Calculated properties

Formula & Symmetry & Theory & Total magnetic moment [μB per formula unit] \\
\hline
rhombohedral RbCmSe2 & R-3m & r2SCAN+rVV10 & 0.00 \\